Computed values

| compound | space group | case | functional | remark | result |
|---|---|---|---|---|---|
| VTi2C2N | No. 107 | - | PBEsol | - | length of lattice vector a 2.966 Å; unit-cell parameter c 12.68 Å; density ρ 5.497 g/cm³; mean distance to the closest neighbouring atom 2.085 Å |
| Mo5W2 | No. 12 | - | EAM (force field) | - | bulk elastic modulus 297 GPa |
| BeNi2V | No. 225 | double counting: fixed, kelvin: 600 | PBEsol+DMFT at 600 K with a fixed double counting, paramagnetic | - | band gap of the paramagnetic state from DMFT 0.0 eV; DMFT mass enhancement 1.4; DMFT Sommerfeld coefficient per mole of formula units 16.3 mJ/(mol K²); largest long-lived local moment along one axis in paramagnetic DMFT 0.4 μ_B; max. local √⟨m_z²⟩ (DMFT) 1.91 μ_B |
| BePt2Li | No. 166 | - | r2SCAN | - | density ρ 14.39 g/cm³; formation energy ΔEcp relative to the most competing phases 27 meV per atom; crystal binding energy relative to isolated atoms 4.90 eV atom⁻¹; D(EF) 0.23 per eV per atom |
| Hf6C5 | No. 164 | - | r2SCAN | - | volume 13.6 Å^3/atom |
| CdMn2O4 | I41/amd | - | r2SCAN+U | - | maximum altermagnetic splitting ΔE_max 0.39 eV; mean altermagnetic spin-splitting energy ⟨ΔE⟩ 0.090 eV |
| ZnCa2P2 | No. 139 | - | HSE06@PBE | - | calculated electronic band gap 1.11 eV |
| Mn2NiRb2O6 | No. 12 | - | r2SCAN | the magnetic order is undecided | maximum on-site magnetic moment 2.59 μ_B; magnetization 0.32 T; energy by which FM order is favored over the best competing order -36.5 meV per magnetic atom |